Calculated properties

AgAl7 [Fmmm]
functional: r2SCAN meta-GGA
unit cell volume (Z = 4): 518.7 Å³

CuTiS2 [P3m1]
functional: r2SCAN meta-GGA
unit cell volume (4 atoms): 67.28 Å³

ordered Hf0.5Zr0.5O2 [P21]
functional: DFT-LDA
unit cell volume: 134.5 Å³
number of atoms in the cell: 12

Lu3ZrP4 [Pm-3m]
functional: PET-OMAD-S (machine-learned potential)
unit cell volume (Z = 1): 155.3 Å³

Au2Ag4Sn3 [P-1]
functional: GGA-PBEsol
unit cell volume: 177.1 Å³
number of atoms in the cell: 9

CsNiPd4As3 [Cmcm]
functional: r2SCAN meta-GGA
unit cell volume: 675.0 Å³
number of formula units Z: 4
volume per atom: 18.75 Å³

Fe4CoPd3 [P4/mmm]
functional: r2SCAN meta-GGA
unit cell volume: 105.2 Å³
number of atoms in the cell: 8

ordered Ta0.5Nb0.5N [P4/mmm]
functional: PET-OMAD-S (machine-learned potential)
unit cell volume (4 atoms): 41.92 Å³

pre-perovskite lead titanium oxide
functional: GGA-PBE
unit cell volume (Z = 8): 612.7 Å³

TiNiSi-type MnCoSi
functional: r2SCAN meta-GGA
unit cell volume (12 atoms): 144.0 Å³
volume per atom: 12.00 Å³

Ba2AlTaO6 [Fm-3m]
functional: SevenNet-l3i5 (machine-learned potential)
unit cell volume: 522.9 Å³
number of formula units Z: 4

Al5NP3As [Imm2]
functional: GGA-PBEsol
unit cell volume: 366.0 Å³
number of formula units Z: 2
volume per atom: 18.30 Å³

CuMgMn3O8 [C2/m]
functional: r2SCAN+U
unit cell volume (Z = 2): 285.7 Å³
volume per atom: 10.99 Å³

BiSO3F [P21/m]
functional: GGA-PBEsol
unit cell volume: 209.1 Å³
number of atoms in the cell: 12

GdLu5N6 [C2/m]
functional: SevenNet-l3i5 (machine-learned potential)
unit cell volume (24 atoms): 330.7 Å³

Cu2GeSTeSe [P1]
functional: r2SCAN meta-GGA
unit cell volume (6 atoms): 132.6 Å³
volume per atom: 22.10 Å³

ScHfSb [P4/nmm]
functional: GGA-PBEsol
unit cell volume (Z = 2): 132.9 Å³

WGaF6 [F-43m]
functional: PET-MAD-S 1.6 (machine-learned potential)
unit cell volume: 594.2 Å³
number of atoms in the cell: 32
volume per atom: 18.57 Å³

Na2Au3In [Pmna]
functional: r2SCAN meta-GGA
unit cell volume: 254.6 Å³
number of atoms in the cell: 12

MgZr2O5 [Cmcm]
functional: r2SCAN meta-GGA
unit cell volume: 431.4 Å³
number of formula units Z: 4
volume per atom: 13.48 Å³

BaHf3O6 [P4/mmm]
functional: MACE-MPA-0 (machine-learned potential)
unit cell volume (10 atoms): 142.9 Å³

sarcopside-type Ni3(PO4)2 [P21/c]
functional: r2SCAN+U+rVV10
unit cell volume (26 atoms): 273.8 Å³

Pt2CuHg [Fm-3m]
functional: PET-MAD-S 1.6 (machine-learned potential)
unit cell volume (16 atoms): 252.6 Å³

RbSr2SbCl8 [P2/m]
functional: r2SCAN+rVV10
unit cell volume (Z = 1): 380.5 Å³